Q: What does r²SCAN give for Ca3NiAu (C2/m, #12)?
A: The cell volume per atom is 26.4 Å³ per atom.